| formula | space group | method | result |
|---|---|---|---|
| NaMnInCl6 | P42nm | r2SCAN+U+rVV10 | unit cell volume (Z = 2) 432.5 Å³ |
| PrZnGa | P63/mmc | r2SCAN | conventional cell volume (6 atoms) 134.6 Å³ |
| Ca₃Ga | Fm3̄m | r2SCAN | conventional cell volume (16 atoms) 485.9 Å³ |
| Cu3Au-type PdCu₃ | - | r2SCAN | unit-cell volume (4 atoms) 49.72 Å³ |
| In₂AlGaP₂Sb₂ | Pm | r2SCAN | unit-cell volume (8 atoms) 217.4 Å³; volume per atom 27.18 Å³ |
| Ca₃Ge₂Cl₁₂ | C2/m | r2SCAN+rVV10 | volume of the conventional unit cell (34 atoms) 992.8 Å³ |
| Mn4B2S6O25 | P-3 | r2SCAN+U | unit cell volume (Z = 1) 445.9 Å³ |
| Zn2In2N2SO | Pm | r2SCAN | cell volume V (8 atoms) 125.9 Å³; volume per atom 15.73 Å³ |
| AgZn₃ | I4/mmm | PET-OMAD-S (machine-learned potential) | unit-cell volume (Z = 2) 115.7 Å³ |
| K₂HgPbO₄ | P2/m | PBEsol | unit cell volume 126.1 Å³; number of atoms in the cell 8 |
| IrGe | Pnma | optB88-vdW | unit cell volume (8 atoms) 131.9 Å³ |
| Ga₂Al₃Sb₅ | I4̄m2 | r2SCAN | conventional cell volume 584.4 Å³; number of atoms in the cell 20 |